DFT results

[rev-vdW-DF2] tetradymite-type Bi2Te2Se [R-3m]: magnetic moment per atom = 0.0 μB/atom